DFT results

* tetragonal Y-Mg compound YMg4 (space group I4/m, tetragonal): r²SCAN partial DOS of Y 4d states at EF per eV and Y atom 1.51